{"formula": "yttrium aluminium monoclinic", "sg": "P2₁/c", "case": "N dopant on an O site, site 4e at 0.43 0.24 0.62, in the growth that favours it most", "xc": "r2SCAN with HSE06 band edges", "formation energy in the +3 charge state with the Fermi level at the valence band maximum [eV]": -1.87, "formation energy in the 0 charge state with the Fermi level at the valence band maximum [eV]": 2.55, "formation energy in the -1 charge state with the Fermi level at the valence band maximum [eV]": 4.96}
{"formula": "In₃GaO₆ (indium gallium oxide)", "sg": "Ia3̄", "case": "Ga monovacancy, in the growth that favours it most", "xc": "r2SCAN with HSE06 band edges", "remark": "further charges may be stable", "formation energy in the +2 charge state with the Fermi level at the valence band maximum [eV]": 3.97, "formation energy in the +1 charge state with the Fermi level at the valence band maximum [eV]": 4.73, "formation energy in the 0 charge state with the Fermi level at the valence band maximum [eV]": 6.08, "formation energy in the -2 charge state with the Fermi level at the valence band maximum [eV]": 8.87, "formation energy in the -3 charge state with the Fermi level at the valence band maximum [eV]": 10.78}
{"formula": "rhombohedral yttrium oxide fluoride", "sg": "R3̄m", "case": "F monovacancy, in the growth that favours it most", "xc": "r2SCAN with HSE06 band edges", "remark": "further charges may be stable", "formation energy in the +1 charge state with the Fermi level at the valence band maximum [eV]": -4.70, "formation energy in the -1 charge state with the Fermi level at the valence band maximum [eV]": 6.13}
{"formula": "Sc3Ga5O12", "sg": "Ia-3d", "case": "Sm on Sc's site, in the growth that favours it most", "xc": "r2SCAN with HSE06 band edges", "formation energy in the 0 charge state with the Fermi level at the valence band maximum [eV]": -0.01}
{"formula": "Al₂MgN₄Si", "sg": "I4̄2m", "case": "B dopant on a Si site, in the growth that favours it most", "xc": "r2SCAN with HSE06 band edges", "remark": "further charges may be stable", "formation energy in the +1 charge state with the Fermi level at the valence band maximum [eV]": 2.06, "formation energy in the 0 charge state with the Fermi level at the valence band maximum [eV]": 2.99, "formation energy in the -1 charge state with the Fermi level at the valence band maximum [eV]": 4.72}
{"formula": "Ga₂GeMgN₄", "sg": "I4̄2m", "case": "Ga on the Ge site, in the growth that favours it most", "xc": "r2SCAN with HSE06 band edges", "remark": "further charges may be stable", "formation energy in the +1 charge state with the Fermi level at the valence band maximum [eV]": 2.52, "formation energy in the 0 charge state with the Fermi level at the valence band maximum [eV]": 1.87, "formation energy in the -1 charge state with the Fermi level at the valence band maximum [eV]": 2.69}
{"formula": "double perovskite Ba₂O₆SbSc", "case": "Mn dopant on a Sc site, in the growth that favours it most", "xc": "r2SCAN with HSE06 band edges", "formation energy in the +4 charge state with the Fermi level at the valence band maximum [eV]": -1.77}
{"formula": "Y₂MgSe₄ (yttrium magnesium selenide)", "sg": "Fd3̄m", "case": "Mg self-interstitial, in the growth that favours it most", "xc": "r2SCAN+rVV10 with HSE06 band edges", "remark": "further charges may be stable", "formation energy in the +2 charge state with the Fermi level at the valence band maximum [eV]": -2.73, "formation energy in the +1 charge state with the Fermi level at the valence band maximum [eV]": -0.70, "formation energy in the 0 charge state with the Fermi level at the valence band maximum [eV]": 1.43}
{"formula": "strontium gallate", "sg": "P2₁/c", "case": "F dopant on an O site, site 4e at 0.23 0.75 0.29, in the growth that favours it most", "xc": "r2SCAN with HSE06 band edges", "formation energy in the +1 charge state with the Fermi level at the valence band maximum [eV]": -2.33, "formation energy in the -1 charge state with the Fermi level at the valence band maximum [eV]": 6.57}
{"formula": "Dy2O3", "sg": "Ia-3", "case": "interstitial O, in the growth that favours it most", "xc": "r2SCAN with HSE06 band edges", "formation energy in the +1 charge state with the Fermi level at the valence band maximum [eV]": 1.26, "formation energy in the -1 charge state with the Fermi level at the valence band maximum [eV]": 3.97, "formation energy in the -2 charge state with the Fermi level at the valence band maximum [eV]": 5.68}
{"formula": "LiNb6Cl19", "sg": "Pmma", "case": "F on Cl's site, site 2f at 0.25 0.5 0.58, in the growth that favours it most", "xc": "r2SCAN+rVV10 with HSE06 band edges", "formation energy in the 0 charge state with the Fermi level at the valence band maximum [eV]": 0.56}
{"formula": "rock-salt potassium hydride", "case": "Ba dopant on a K site, in equilibrium with the phases into which the crystal would decompose", "xc": "r2SCAN with HSE06 band edges", "remark": "further charges may be stable", "formation energy in the +1 charge state with the Fermi level at the valence band maximum [eV]": -2.46, "formation energy in the -1 charge state with the Fermi level at the valence band maximum [eV]": 5.78}
{"formula": "CaGa2O4", "sg": "P21/c", "case": "Ca on Ga's site, site 4e at 0.3 0.1 0.89, in the growth that favours it most", "xc": "r2SCAN with HSE06 band edges", "remark": "further charges may be stable", "formation energy in the +1 charge state with the Fermi level at the valence band maximum [eV]": 1.73, "formation energy in the 0 charge state with the Fermi level at the valence band maximum [eV]": 3.21, "formation energy in the -1 charge state with the Fermi level at the valence band maximum [eV]": 4.57}
{"formula": "Ba₂Zr₇O₁₆ (barium zirconium oxide)", "sg": "R3̄", "case": "Cl dopant on an O site, site 18f at 0.01 0.27 0.96, in the growth that favours it most", "xc": "r2SCAN with HSE06 band edges", "remark": "further charges may be stable", "formation energy in the +1 charge state with the Fermi level at the valence band maximum [eV]": -1.56, "formation energy in the 0 charge state with the Fermi level at the valence band maximum [eV]": 3.10}
{"formula": "trirhenium nonaiodide", "sg": "P2₁/m", "case": "Se dopant on an I site, site 2e at 0.46 0.25 0.56, in equilibrium with the phases into which the crystal would decompose", "xc": "r2SCAN+rVV10 with HSE06 band edges", "formation energy in the 0 charge state with the Fermi level at the valence band maximum [eV]": 1.78, "formation energy in the -1 charge state with the Fermi level at the valence band maximum [eV]": 2.73}
{"formula": "Sr5Mo2N7", "sg": "P-1", "case": "Mo vacancy, site 2i at 0.38 0.79 0.41, in the growth that favours it most", "xc": "r2SCAN with HSE06 band edges", "formation energy in the 0 charge state with the Fermi level at the valence band maximum [eV]": 6.80, "formation energy in the -1 charge state with the Fermi level at the valence band maximum [eV]": 8.21, "formation energy in the -3 charge state with the Fermi level at the valence band maximum [eV]": 11.05, "formation energy in the -4 charge state with the Fermi level at the valence band maximum [eV]": 13.42}